First-principles data

Formula  Space group  Functional  Result
Al2PAs  R3m, rhombohedral  PBE+D4  cell volume (hexagonal axes, 12 atoms) 257.5 Å³
V2TiO7  C2/c, monoclinic  r²SCAN+U  cell volume 412.8 Å³; number of formula units Z 4
In8AgCr  P4mm, tetragonal  r2SCAN  cell volume (Z = 8) 1939 Å³; volume per atom 24.24 Å³
Al3Cu3Ni2  P4mm, tetragonal  PBEsol  cell volume (8 atoms) 97.96 Å³; volume per atom 12.24 Å³